Calculations on LaCu2Sb2O4Se2 (space group I4/mmm) with r2SCAN+rVV10 yield a reflectance (450 nm) of 23 %, a reflectance (550 nm) of 25 %, a reflectance (633 nm) of 23 % and a reflectance (650 nm) of 24 %.